We ran HSE06 on Cs2PtI4 in I4/mmm and found that its computed E_g is 2.48 eV.
We ran r2SCAN on GeIr4SnZn2 in P4/mmm and found that its atomic volume is 14.5 A^3/atom.
When SmAgAs2 in P4/nmm is calculated with r2SCAN, the CIELAB lightness L* is 72, the a* value is 1, the color parameter b* is 6 and the chroma C* is 6.
We ran r2SCAN on AuCa5Cu2 in I4/mcm and found that its zz component of the Cu electric-field-gradient tensor in its principal axis system is -2.25 ×10²¹ V/m², its EFG asymmetry parameter η at the Cu site is 0.38, its magnitude of e²qQ/h at the Cu site is 12.0 MHz and its max. NQR freq. (Cu) is 6.12 MHz.